First-principles data

formula; symmetry; functional; result
Ca2Bi2(PO4)3Cl; P1; r²SCAN+rVV10; conventional cell volume (20 atoms) 284.8 Å³
niobium telluride Nb3Te2; I4/mmm; DFT-LDA; "conventional cell volume 214.3 Å³; number of atoms in the cell 10"
RbKAuBi intermetallic; Pbcm; r²SCAN+rVV10; conventional cell volume (Z = 4) 581.4 Å³
KZnP3O9; R3; r²SCAN; "conventional cell volume (hexagonal axes) 643.9 Å³; number of atoms in the cell 42"
LaZnPO; P4/nmm; SCAN; conventional cell volume (8 atoms) 143.7 Å³
Li3Ag; Fm-3m; GGA-PBEsol; "conventional cell volume 258.6 Å³; number of atoms in the cell 16"
KZnSb; P63/mmc; r²SCAN+rVV10; "conventional cell volume 182.5 Å³; number of formula units Z 2"
Al3B7O12N2; P3m1; r²SCAN; "conventional cell volume 191.3 Å³; number of atoms in the cell 24"
magnesium tantalum nitride Mg2TaN3; C2/c; SevenNet-0 (machine-learned potential); conventional cell volume (24 atoms) 301.5 Å³
lithium niobium fluoride LiNbF6; Fm-3m; PBE0; "conventional cell volume 483.6 Å³; number of formula units Z 4"
2H delafossite CuAlO2; -; GGA-PBE; conventional cell volume (8 atoms) 82.09 Å³
Al2Ga2NAs3; Cm; GFN1-xTB (tight binding); conventional cell volume (Z = 2) 314.8 Å³